formula	space group	method	result
orthorhombic La1 Li2 Pd2	Fmmm	PBEsol	volume of the unit cell 379.9 Å³; number of formula units Z 4; volume per atom 18.99 Å³
cubic thallium(I) bromide	F4̄3m	PBE	volume of the unit cell (8 atoms) 421.7 Å³; volume per atom 52.71 Å³
VSbO4	I41/a	r²SCAN	volume of the unit cell 288.0 Å³; number of formula units Z 4; volume per atom 12.00 Å³
trigonal S2 Sb1 Se2 Sn1	P3̄m1	r2SCAN+rVV10	volume of the unit cell 149.7 Å³; number of atoms in the cell 6
trigonal Bi1 Se3 Si1	P3̄1m	r2SCAN+D3(BJ)	volume of the unit cell (10 atoms) 274.7 Å³; volume per atom 27.47 Å³
rhombohedral Al1 Ba1 Cu2	R3̄m	PET-MAD-S 1.6 (machine-learned potential)	volume of the unit cell (hexagonal axes, 12 atoms) 277.3 Å³
AcS2	P4bm	r²SCAN	volume of the unit cell (24 atoms) 615.4 Å³; volume per atom 25.64 Å³
monoclinic P1 S2 Zr2	C2/m	optPBE-vdW	volume of the unit cell (Z = 2) 215.7 Å³; volume per atom 21.57 Å³
vacancy-ordered double perovskite Cs2TeBr6	Fm-3m	PET-MAD-S 1.6 (machine-learned potential)	volume of the unit cell (36 atoms) 1349 Å³; volume per atom 37.47 Å³
rhombohedral Lu1 O3 Y1	R3̄c	PBEsol	volume of the unit cell (hexagonal axes, Z = 6) 413.6 Å³; volume per atom 13.79 Å³
Pb3SnZnTe5	R3m	PBEsol	volume of the unit cell (hexagonal axes) 918.4 Å³; number of formula units Z 3
K3HF2	Immm	r2SCAN+D3(BJ)-ATM	volume of the unit cell (Z = 2) 232.8 Å³